Simulation summary

According to MACE-MPA-0 (machine-learned potential), antifluorite Li2Se has a conventional cell volume (12 atoms) of 221.4 Å³ and a volume per atom of 18.45 Å³.
At the r²SCAN level, AlSr6Zn2 (space group Immm) shows a conventional cell volume of 1375 Å³ and a number of atoms in the cell of 36.
According to r2SCAN+rVV10, Rb5CuAs2 (space group P63/mmc) has a volume of the unit cell of 585.1 Å³ and a number of atoms in the cell of 16.
At the PET-OMAD-S (machine-learned potential) level, SnSiGe2 (space group Pmm2) shows a cell volume of 99.01 Å³ and a number of formula units Z of 1.
At the r2SCAN+rVV10 level, SnTi2Zn (space group Pmmm) shows a cell volume (4 atoms) of 67.79 Å³.
At the r2SCAN+rVV10 level, CuK2Se4V (space group Fddd) shows a unit-cell volume (64 atoms) of 1709 Å³.
According to PBEsol, HfIrMnSn (space group F-43m) has a cell volume V (Z = 4) of 252.0 Å³.
According to PET-MAD-S 1.6 (machine-learned potential), NTi2 (space group R-3m) has a unit-cell volume (hexagonal axes, Z = 3) of 112.1 Å³.
At the r²SCAN level, CoFePt (space group Imm2) shows a unit cell volume (Z = 2) of 77.88 Å³.
According to r2SCAN+rVV10, Ba2OSe (space group Pmmn) has a cell volume (Z = 2) of 233.6 Å³.
According to r2SCAN+rVV10, ZrPtAl (space group P-62m) has a volume of the unit cell (9 atoms) of 158.4 Å³.
At the MACE-MPA-0 (machine-learned potential) level, BiInNi4 (space group P-6m2) shows a volume of the conventional unit cell (6 atoms) of 89.50 Å³.
At the r²SCAN level, Hf3GeO8 (space group P2/m) shows a cell volume (Z = 1) of 139.7 Å³.
At the WC level, BaS2 (space group C2/c) shows a unit cell volume (12 atoms) of 343.5 Å³.
According to r²SCAN, 2H-NbS2 (space group P63/mmc) has a volume of the conventional unit cell of 123.1 Å³ and a number of formula units Z of 2.
According to PBEsol, TlK4CuO2S (space group P4/mmm) has a conventional cell volume (9 atoms) of 236.9 Å³.